Silicon-site arsenic (As_Si) in a-Si2N2O (arithmetic mean over sites) was studied in hybrid DFT (HSE06) (remark: this method failed its lab check in oxides; a learned potential made the glass), where its effective Hubbard correlation energy U of the defect in the 0 charge state equals -0.23 eV.
Within hybrid DFT (HSE06), calcium at an interstitial site (Ca_i) in a-La2O3 (arithmetic mean over sites) (remark: this method failed its lab check; a learned potential made the glass; only 2 of 4 sites gave a value) is found to have an effective Hubbard correlation energy U of the defect in the +1 charge state of 0.52 eV.
Within hybrid DFT (HSE06), lanthanum-site cerium (Ce_La) in a-La2Si2O7 (arithmetic mean over sites) (remark: this method failed its lab check; a learned potential made the glass; only 1 of 6 sites gave a value) is found to have an effective Hubbard correlation energy U of the defect in the 0 charge state of 4.17 eV.